[r2SCAN+rVV10] barium phosphide (BaP3) [P2_1/c, #14], T/K = 300: upper cut-off frequency enclosing 50% of the integrated spectral thermal conductivity κ(ω) for 100 nm grains = 49 cm⁻¹, upper cut-off frequency enclosing 90% of the integrated spectral thermal conductivity κ(ω) for 100 nm grains = 108 cm⁻¹